First-principles data

cubic CuSc2Se4 (space group Fd-3m) was studied in r²SCAN, where its Fermi-level density of states equals 0.38 per eV per atom.
Within r²SCAN, tetragonal Sc3HfNi4 (space group I4/mmm) is found to have a Fermi-level density of states of 0.70 per eV per atom.